Y2NBr3 (space group C2/m, monoclinic) was studied in r2SCAN+rVV10, where its b-axis hole mass mh,b equals 1.0 m_e.

Within r2SCAN, GaIrTaLi (space group F-43m, cubic) is found to have a bulk modulus of 193 GPa.

Si/Si0.65625Ge0.34375 on Si0.71875Ge0.28125(001) was studied in HSE06+SOC, where its electron barrier from Si into Si0.65625Ge0.34375 equals 0.291 eV, its hole barrier from Si into Si0.65625Ge0.34375 equals -0.220 eV, its calculated bandgap of Si equals 0.940 eV and its calculated bandgap of Si0.65625Ge0.34375 equals 1.011 eV.

CaC2-III (space group C2/m) was studied in r2SCAN, where its min. optical phonon freq. at Γ (imag. as negative) equals 95.08 1/cm.

TiZnBaSe4 (space group P4/nbm, tetragonal) was studied in r2SCAN+SOC, where its spin-orbit-induced spin splitting in the valence band equals 0.00 meV, its k-linear spin-splitting coefficient of the valence band equals 0.00 eV Å, its spin-orbit-induced spin splitting in the conduction band equals 0.00 meV and its linear spin-splitting coefficient of the conduction band equals 0.00 eV Å.

tetragonal tantalum dioxide (100)/rhombohedral perovskite LaCuO3(10-14) was studied in r2SCAN+rVV10, where its separation work equals 3.93 J m⁻², its shortest nearest-neighbour distance across the interface equals 1.80 Å and its contact potential difference Φ(TaO2) − Φ(LaCuO3) equals -0.777 eV.

The (20-1) face of Ba2CdB2O6 (space group C2/m, monoclinic) (terminated by O over B, from the bulk band edges) was studied in HSE06, where its E_vac − E_VBM equals 6.38 eV.

Within HSE06, Ge-site Zr (Zr_{Ge}) in germanium-oxygen glass (33.3 at.% Ge and 66.7 at.% O) (remark: this method failed its lab check; a learned potential made the glass) is found to have a SD of the (+1/0) level above EV over sites of 0.28 eV.

Rb5Tc2O6 (space group C2/c) was studied in r2SCAN, where its fully spin-polarised energy range at the top of the valence band equals 1.23 eV and its opposite-spin conduction band edge above the CBM equals 0.17 eV.

Within TASK, NpOSe (space group P4/nmm, tetragonal) (+1.6% uniaxial strain along [100]) (remark: doubtful) is found to have a calculated band gap of 0.00 eV.

Within PBEsol on HSE06 bands+SOC, ordered Ge0.5Si0.5C (space group R3m, rhombohedral) (at 10 GPa) (remark: doubtful) is found to have a directionally averaged electron mobility at 300 K of 997.5 cm² V⁻¹ s⁻¹, an ab-plane electron mobility μe at T = 300 K of 884.4 cm² V⁻¹ s⁻¹, a μe along c at 300 K of 1224 cm² V⁻¹ s⁻¹, an orientation-averaged mobility of holes at 300 K of 343.8 cm² V⁻¹ s⁻¹, a mobility of holes parallel to the basal plane at T = 300 K of 488.8 cm² V⁻¹ s⁻¹ and a c-axis μp at 300 K of 53.71 cm² V⁻¹ s⁻¹.

MgAgZn (space group Imma) was studied in r2SCAN, where its elastic stiffness constant C44 equals 52.8 GPa, its elastic stiffness constant C55 equals 51.3 GPa and its elastic stiffness constant C66 equals 38.6 GPa.

Sr2MgAsP (space group Cmc21) was studied in r2SCAN and r2SCAN+rVV10 (remark: signs depend on the cell's orientation), where its bare electronic contribution to r33 equals -0.08 pm/V, its bare electronic contribution to r23 equals 0.36 pm/V, its bare electronic contribution to r42 equals 0.34 pm/V, its bare electronic contribution to r13 equals 0.08 pm/V and its bare electronic contribution to r51 equals 0.08 pm/V.

Ti3S5Te (space group P31m, trigonal) (on the lattice of Hf3S5Te) was studied in vdW-DF-cx, where its calculated Eg (direct) equals 0.315 eV.

FeCuBaF7 (space group C2, monoclinic) was studied in r2SCAN+U, where its EFG tensor eigenvalue Vzz for Cu equals 26.5 ×10²¹ V/m², its asymmetry parameter of the electric field gradient at Cu equals 0.12, its Cu quadrupolar coupling constant CQ (absolute value) equals 141 MHz, its highest zero-field quadrupole resonance frequency of the Cu nuclei equals 70.7 MHz, its EFG tensor eigenvalue Vzz for Fe equals 0.62 ×10²¹ V/m² and its asymmetry parameter of the electric field gradient at Fe equals 0.76.

A random alloy of Sn0.244Ca0.756Te (space group Fm-3m) was studied in r2SCAN+rVV10, where its avg. NN spacing (Sn–Te) equals 3.19 Å and its avg. NN spacing (Ca–Te) equals 3.18 Å.

Within HSE06+D3, Co2Sr3O5Br2 (space group C2, monoclinic) is found to have an enthalpy of formation of -2.18 eV/atom.

NiCuRh4Ru6 (space group P3m1, trigonal) was studied in r2SCAN, where its D_calc equals 11.89 g cm⁻³, its mean nearest-neighbour (NN) spacing equals 2.604 Å, its length of lattice vector a equals 2.689 Å, its lattice parameter c equals 25.43 Å and its average distance from the Rh site to its 12 nearest neighbors equals 2.675 Å.

Within HSE06, C12H14BrNO2 (space group P21, monoclinic) is found to have a calculated minimum vertical gap between the valence and conduction bands of 3.97 eV and a calculated SOC-corrected band gap of 3.97 eV.

Within r2SCAN, for the best-conducting or the mean polarisation, Cu2TmGe2 (space group I4/mmm, tetragonal) (wavelength: 710, thickness: 10) is found to have a photon energy at which the imaginary part of the interband dielectric function reaches 1 (highest-conductivity polarization or polarization average) of 0.37 eV.

PbGe4S2Se3 (space group R3m, rhombohedral) was studied in PBEsol, where its average volume per atom equals 22.0 Å³ per atom.

Cs3TaNb2O6F6 (space group Pc) was studied in r2SCAN, where its maximum thickness-shear electromechanical coupling coefficient k² equals 85.1 %, its max. clamped-film piezoelectric constant e31,f equals 8.12 C/m² and its highest thin-film figure of merit for energy harvesting (e31,f²/ε) equals 82.2 GPa.

Within HSE06, MnP5O15 (space group P21/m, monoclinic) is found to have a max abs(m) in Mn atomic spheres of 2.55 μ_B and a max abs(m) in O atomic spheres of 0.39 μ_B.

Within r2SCAN, Au5AgMg4 (space group P4/mmm, tetragonal) is found to have an elastic stiffness constant C11 of 111 GPa, an elastic stiffness constant C12 of 89.0 GPa, an elastic stiffness constant C13 of 92.3 GPa, an elastic stiffness constant C33 of 109 GPa, an elastic stiffness constant C44 of 57.0 GPa and an elastic stiffness constant C66 of 55.4 GPa.